{"formula": "La6AmO12", "sg": "R-3", "xc": "r²SCAN", "electric field gradient (EFG) V_zz at lanthanum nuclei [×10²¹ V/m²]": -17.5, "quadrupole asymmetry parameter for lanthanum": 0.62, "magnitude of the La quadrupole coupling constant [MHz]": 87.3, "maximum lanthanum nuclear quadrupole resonance (NQR) frequency [MHz]": 18.0}